DFT results

Rh3ZnIn3 in R-3m, (01-12) surface, ending in half a plane of Rh2In2 over RhZnIn by r2SCAN → outer atoms move out from slab middle (Rh) -0.34 Å, outer atoms move out from slab middle (In) 0.18 Å
SrNi₂Si₂(0 0 1) surface in Cmcm, terminated by a half-occupied layer of Sr, with Si beneath by r2SCAN → outer atoms move out from slab middle (Sr) -0.30 Å
LaPdGa in Pnma, (100) surface, ending in Pd over Ga by r2SCAN → outer atoms move out from slab middle (Pd) -0.33 Å
U₂PtC₂(1 1 0) surface in I4/mmm, U₂PtC₂-terminated, with U₂PtC₂ beneath by r2SCAN → outer atoms move out from slab middle (U) -0.02 Å, outer atoms move out from slab middle (Pt) -0.16 Å, outer atoms move out from slab middle (C) -0.06 Å
LaSiAs₃(1 1 0) surface in Pna2₁, La-terminated, with LaAs beneath by r2SCAN → outer atoms move out from slab middle (La) -0.42 Å
ScNiP in Pnma, (100) surface, ending in Sc over Ni by r2SCAN → outer atoms move out from slab middle (Sc) -0.19 Å
NaInO₂(101̄4) surface in R3̄m, O-terminated, with NaIn beneath by r2SCAN → outer atoms move out from slab middle (O) 0.00 Å
Rb2U2O7 in P21/c, (010) surface, ending in 2 O over RbUO by r2SCAN → outer atoms move out from slab middle (O) -0.03 Å